orthorhombic ZnCoY2 (Amm2) by r²SCAN -> energy above the hull (EAH) 75 meV per atom, cohesive energy 3.79 eV atom⁻¹, DOS at EF 0.65 per eV per atom, Sommerfeld parameter γ from the bare DOS at EF 6.16 mJ/(mol K²), ρ 5.71 g/cm³
Sc2Al (I4/mmm) by r²SCAN -> energy above the hull (EAH) 64 meV per atom, cohesive energy 4.19 eV atom⁻¹, DOS at EF 0.94 per eV per atom, Sommerfeld parameter γ from the bare DOS at EF 6.63 mJ/(mol K²), ρ 3.04 g/cm³
LaY2Ni (P4/mmm) by r²SCAN -> energy above the hull (EAH) 69 meV per atom, cohesive energy 4.33 eV atom⁻¹, DOS at EF 1.11 per eV per atom, Sommerfeld parameter γ from the bare DOS at EF 10.48 mJ/(mol K²), ρ 5.72 g/cm³
ScZrS3 (P21/m) by r²SCAN -> energy above the hull (EAH) 70 meV per atom, cohesive energy 5.68 eV atom⁻¹, DOS at EF 0.58 per eV per atom, Sommerfeld parameter γ from the bare DOS at EF 6.80 mJ/(mol K²), ρ 3.61 g/cm³
tetragonal NiSr2AsN (P4/mmm) by r²SCAN -> energy above the hull (EAH) 52 meV per atom, cohesive energy 4.04 eV atom⁻¹, DOS at EF 0.34 per eV per atom, Sommerfeld parameter γ from the bare DOS at EF 3.95 mJ/(mol K²), ρ 5.10 g/cm³
tetragonal Ga8Au (I4/mmm) by r²SCAN -> energy above the hull (EAH) 171 meV per atom, cohesive energy 2.81 eV atom⁻¹, DOS at EF 0.36 per eV per atom, Sommerfeld parameter γ from the bare DOS at EF 7.65 mJ/(mol K²), ρ 7.90 g/cm³, ΔEf with SOC 0.095 eV atom⁻¹
orthorhombic Au5Cu3 (Cmmm) by r²SCAN -> energy above the hull (EAH) 15 meV per atom, cohesive energy 3.63 eV atom⁻¹, DOS at EF 0.28 per eV per atom, Sommerfeld parameter γ from the bare DOS at EF 5.28 mJ/(mol K²), ρ 15.87 g/cm³, ΔEf with SOC -0.046 eV atom⁻¹
Mg2Ag2Au3 (C2/m) by r²SCAN -> energy above the hull (EAH) 53 meV per atom, cohesive energy 3.10 eV atom⁻¹, DOS at EF 0.25 per eV per atom, Sommerfeld parameter γ from the bare DOS at EF 4.13 mJ/(mol K²), ρ 11.61 g/cm³, ΔEf with SOC -0.335 eV atom⁻¹
monoclinic Sr6PS2Br3 (C2/m) by r2SCAN+rVV10 -> energy above the hull (EAH) 51 meV per atom, cohesive energy 4.15 eV atom⁻¹, DOS at EF 0.36 per eV per atom, Sommerfeld parameter γ from the bare DOS at EF 10.2 mJ/(mol K²), ρ 4.09 g/cm³
trigonal Al13Sr7 (P-3m1) by r²SCAN -> energy above the hull (EAH) 4 meV per atom, cohesive energy 3.26 eV atom⁻¹, DOS at EF 0.43 per eV per atom, Sommerfeld parameter γ from the bare DOS at EF 20.2 mJ/(mol K²), ρ 3.24 g/cm³
tetragonal LaOTeS2 (P4/nmm) by r²SCAN -> energy above the hull (EAH) 30 meV per atom, cohesive energy 4.71 eV atom⁻¹, DOS at EF 0.15 per eV per atom, Sommerfeld parameter γ from the bare DOS at EF 1.80 mJ/(mol K²), ρ 5.26 g/cm³, ΔEf with SOC -1.716 eV atom⁻¹
NaSrPd4 (F-43m) by r²SCAN -> energy above the hull (EAH) 0.0 meV per atom, cohesive energy 3.69 eV atom⁻¹, DOS at EF 0.42 per eV per atom, Sommerfeld parameter γ from the bare DOS at EF 5.88 mJ/(mol K²), ρ 7.82 g/cm³
monoclinic Y8C3Te2 (C2/m) by r²SCAN -> energy above the hull (EAH) 88 meV per atom, cohesive energy 5.35 eV atom⁻¹, DOS at EF 0.56 per eV per atom, Sommerfeld parameter γ from the bare DOS at EF 17.2 mJ/(mol K²), ρ 4.92 g/cm³, ΔEf with SOC -0.702 eV atom⁻¹
Ta2WTe2Se4 (P3m1) by r2SCAN+rVV10 -> energy above the hull (EAH) 22 meV per atom, cohesive energy 5.19 eV atom⁻¹, DOS at EF 0.34 per eV per atom, Sommerfeld parameter γ from the bare DOS at EF 7.29 mJ/(mol K²), ρ 8.54 g/cm³, ΔEf with SOC -0.632 eV atom⁻¹
hexagonal Ga2Ni4YLa (P-6m2) by r²SCAN -> energy above the hull (EAH) 26 meV per atom, cohesive energy 4.56 eV atom⁻¹, DOS at EF 0.58 per eV per atom, Sommerfeld parameter γ from the bare DOS at EF 11.04 mJ/(mol K²), ρ 7.23 g/cm³
tetragonal Tm4CeN5 (I4/m) by r²SCAN -> energy above the hull (EAH) 33 meV per atom, DOS at EF 0.46 per eV per atom, Sommerfeld parameter γ from the bare DOS at EF 10.8 mJ/(mol K²), ρ 10.39 g/cm³, net magnetisation (Tm-4f moments not included) 0.40 μB per formula unit
YAg2Sb2 (Cmcm) by r²SCAN -> energy above the hull (EAH) 25 meV per atom, cohesive energy 3.53 eV atom⁻¹, DOS at EF 0.28 per eV per atom, Sommerfeld parameter γ from the bare DOS at EF 3.30 mJ/(mol K²), ρ 7.87 g/cm³, ΔEf with SOC -0.539 eV atom⁻¹
monoclinic Mo8W2Nb (C2/m) by r²SCAN -> energy above the hull (EAH) 4 meV per atom, cohesive energy 6.17 eV atom⁻¹, DOS at EF 0.46 per eV per atom, Sommerfeld parameter γ from the bare DOS at EF 11.9 mJ/(mol K²), ρ 11.68 g/cm³, ΔEf with SOC -0.034 eV atom⁻¹
orthorhombic ZnAuLa (Pnma) by r²SCAN -> energy above the hull (EAH) 0.0 meV per atom, cohesive energy 3.67 eV atom⁻¹, DOS at EF 0.50 per eV per atom, Sommerfeld parameter γ from the bare DOS at EF 3.54 mJ/(mol K²), ρ 9.75 g/cm³, ΔEf with SOC -0.751 eV atom⁻¹
cubic InEr3N (Pm-3m) by r²SCAN -> energy above the hull (EAH) 0.0 meV per atom, DOS at EF 0.36 per eV per atom, Sommerfeld parameter γ from the bare DOS at EF 4.30 mJ/(mol K²), ρ 9.89 g/cm³
NbRh2Pt (P4/mmm) by r²SCAN -> energy above the hull (EAH) 0.0 meV per atom, cohesive energy 6.40 eV atom⁻¹, DOS at EF 0.72 per eV per atom, Sommerfeld parameter γ from the bare DOS at EF 6.76 mJ/(mol K²), ρ 13.84 g/cm³, ΔEf with SOC -0.647 eV atom⁻¹
LaRuSn2 (Cmcm) by r²SCAN -> energy above the hull (EAH) 53 meV per atom, cohesive energy 4.73 eV atom⁻¹, DOS at EF 0.75 per eV per atom, Sommerfeld parameter γ from the bare DOS at EF 7.12 mJ/(mol K²), ρ 7.91 g/cm³, ΔEf with SOC -0.544 eV atom⁻¹
tetragonal BiAuAg6 (P4/mmm) by r²SCAN -> energy above the hull (EAH) 62 meV per atom, cohesive energy 2.84 eV atom⁻¹, DOS at EF 0.27 per eV per atom, Sommerfeld parameter γ from the bare DOS at EF 5.04 mJ/(mol K²), ρ 11.58 g/cm³, ΔEf with SOC 0.045 eV atom⁻¹
Ag3IrBr2Cl6 (C2/m) by r2SCAN+rVV10 -> energy above the hull (EAH) 0.0 meV per atom, cohesive energy 2.93 eV atom⁻¹, DOS at EF 0.68 per eV per atom, Sommerfeld parameter γ from the bare DOS at EF 19.2 mJ/(mol K²), ρ 5.29 g/cm³, ΔEf with SOC -0.612 eV atom⁻¹
orthorhombic Au3Ti (Pmmn) by r²SCAN -> energy above the hull (EAH) 17 meV per atom, cohesive energy 4.10 eV atom⁻¹, DOS at EF 0.33 per eV per atom, Sommerfeld parameter γ from the bare DOS at EF 3.12 mJ/(mol K²), ρ 15.65 g/cm³, ΔEf with SOC -0.387 eV atom⁻¹
tetragonal Al2Pd2NiFeTi2 (P-4m2) by r²SCAN -> energy above the hull (EAH) 26 meV per atom, cohesive energy 4.87 eV atom⁻¹, DOS at EF 0.55 per eV per atom, Sommerfeld parameter γ from the bare DOS at EF 10.40 mJ/(mol K²), ρ 7.16 g/cm³
tetragonal AuRu2Y5 (I4/mcm) by r²SCAN -> energy above the hull (EAH) 11 meV per atom, cohesive energy 5.06 eV atom⁻¹, DOS at EF 0.79 per eV per atom, Sommerfeld parameter γ from the bare DOS at EF 14.80 mJ/(mol K²), ρ 7.22 g/cm³, ΔEf with SOC -0.490 eV atom⁻¹
orthorhombic Al2Mo (Cmcm) by r²SCAN -> energy above the hull (EAH) 33 meV per atom, cohesive energy 4.60 eV atom⁻¹, DOS at EF 0.28 per eV per atom, Sommerfeld parameter γ from the bare DOS at EF 1.95 mJ/(mol K²), ρ 5.53 g/cm³
orthorhombic Zn3Mg8Ba3 (Immm) by r²SCAN -> energy above the hull (EAH) 76 meV per atom, cohesive energy 1.79 eV atom⁻¹, DOS at EF 0.59 per eV per atom, Sommerfeld parameter γ from the bare DOS at EF 19.6 mJ/(mol K²), ρ 3.27 g/cm³
cubic OsCdRa2O6 (Fm-3m) by r²SCAN -> energy above the hull (EAH) 0.0 meV per atom, cohesive energy 4.94 eV atom⁻¹, DOS at EF 0.51 per eV per atom, Sommerfeld parameter γ from the bare DOS at EF 12.1 mJ/(mol K²), ρ 9.45 g/cm³, ΔEf with SOC -2.025 eV atom⁻¹
Sc2CoNiGa4 (Amm2) by r²SCAN -> energy above the hull (EAH) 11 meV per atom, cohesive energy 4.19 eV atom⁻¹, DOS at EF 0.59 per eV per atom, Sommerfeld parameter γ from the bare DOS at EF 11.12 mJ/(mol K²), ρ 6.61 g/cm³
tetragonal NbYGe (P4/nmm) by r²SCAN -> energy above the hull (EAH) 0.0 meV per atom, cohesive energy 5.57 eV atom⁻¹, DOS at EF 0.32 per eV per atom, Sommerfeld parameter γ from the bare DOS at EF 2.28 mJ/(mol K²), ρ 6.63 g/cm³